Calculations on NpAsTe [P21/m] with r2SCAN+rVV10 yield a Np 6d orbital occupancy per atom of 2.4, a Np 5f orbital occupancy per atom of 4.1, a normalized first moment of the occupied Np 5f projected density of states about EF of -0.71 eV, an As 4s orbital occupancy per atom of 1.6, a normalized first moment of the occupied As 4s projected density of states about EF of -10.58 eV and an As 4p orbital occupancy per atom of 3.3.
Calculations on Fe2Pd6Ga [C2/m] with r²SCAN yield a Ga 4p orbital occupancy per atom of 2.1 and a normalized first moment of the occupied Ga 4p projected density of states about EF of -3.63 eV.
With r²SCAN, we obtain for Cs2KGa3F12 [R-3m] a Ga 4p orbital occupancy per atom of 0.6, a gallium 4p band centre (filled states only, valence band top at zero) of -3.02 eV, a F 2p orbital occupancy per atom of 5.7 and a fluorine 2p band centre (filled states only, valence band top at zero) of -1.31 eV.
With r²SCAN, we obtain for SrPH [P2_1/m] a P 3p orbital occupancy per atom of 4.5, a phosphorus 3p band centre (filled states only, valence band top at zero) of -1.88 eV, a H 1s orbital occupancy per atom of 1.0 and a hydrogen 1s band centre (filled states only, valence band top at zero) of -7.50 eV.
Calculations on La4Al3Si [Pmm2] with r²SCAN yield a Si 3p orbital occupancy per atom of 3.0 and a normalized first moment of the occupied Si 3p projected density of states about EF of -2.12 eV.
Calculations on FeAlTeO6 [P-31c] with r2SCAN+U yield a Te 5p orbital occupancy per atom of 1.2, a tellurium 5p band centre (filled states only, valence band top at zero) of -5.42 eV, an O 2p orbital occupancy per atom of 5.1 and an oxygen 2p band centre (filled states only, valence band top at zero) of -2.68 eV.
Calculations on RbPbPaS4 [Imma] with r2SCAN+rVV10 yield a Rb 4p orbital occupancy per atom of 6.0, a rubidium 4p band centre (filled states only, valence band top at zero) of -10.34 eV, a Pb 6s orbital occupancy per atom of 1.9, a lead 6s band centre (filled states only, valence band top at zero) of -6.65 eV, a Pb 6p orbital occupancy per atom of 1.5 and a Pa 6d orbital occupancy per atom of 2.7.
Calculations on Ba2CoTaO6 [I4/mmm] with r2SCAN+U yield a Ba 5p orbital occupancy per atom of 5.9, a barium 5p band centre (filled states only, valence band top at zero) of -10.20 eV, a Co 3d orbital occupancy per atom of 6.8, a cobalt 3d band centre (filled states only, valence band top at zero) of -4.74 eV, a Ta 5d orbital occupancy per atom of 2.4 and a tantalum 5d band centre (filled states only, valence band top at zero) of -3.35 eV.